Calculated properties

PaCBr in C2/m was studied in r²SCAN+rVV10, where its magnitude of the Pa spin magnetic moment with spin-orbit coupling equals 0.35 Bohr magnetons.
Within r2SCAN, EuAcAl₃O₇ in P2₁ is found to have a magnitude of the Eu spin magnetic moment with spin-orbit coupling of 6.71 Bohr magnetons and a spin contribution to the total magnetic moment with SOC of 6.96 μB per formula unit.
Bi5CoFe4O15 in P1 was studied in r²SCAN+U, where its magnitude of the Co spin magnetic moment with spin-orbit coupling equals 2.89 Bohr magnetons, its magnitude of the Fe spin magnetic moment with spin-orbit coupling equals 3.88 Bohr magnetons and its spin contribution to the total magnetic moment with SOC equals 1.00 μB per formula unit.
Ta₂Fe₃Pt₄ in C2/m was studied in r2SCAN, where its magnitude of the Ta spin magnetic moment with spin-orbit coupling equals 0.28 Bohr magnetons, its magnitude of the Pt spin magnetic moment with spin-orbit coupling equals 0.15 Bohr magnetons and its spin contribution to the total magnetic moment with SOC equals 8.41 μB per formula unit.